At the r2SCAN+U level, NiAu2F8 (P21/c) shows an rms atomic displacement of nickel per Cartesian direction at 0 K of 0.043 angstrom, an rms atomic displacement of gold per Cartesian direction at 0 K of 0.034 angstrom and an rms atomic displacement of fluorine per Cartesian direction at 0 K of 0.066 angstrom.